F-43m YPtSb(100) on Fm-3m Xe(100) was studied in r²SCAN+rVV10 with HSE06 band edges, where its valence band offset ΔE_v (positive if lower in Xe) equals 4.74 eV and its conduction band offset ΔE_c (positive if lower in Xe) equals -1.59 eV.
Within r²SCAN+rVV10, AlNb4Te8 [R3m, no. 160] is found to have a conduction-band effective mass of 1.20 m_0.
PdS6Ta2 [C2/m, no. 12] was studied in PBEsol with spin–orbit coupling, where its Tc with μ* = 0.10 equals 0.00 K and its Tc with μ* = 0.16 equals 0.00 K.
C6H14S5 [C2] (at 3 GPa) was studied in LDA, where its conduction-band effective mass equals 0.97 m_0.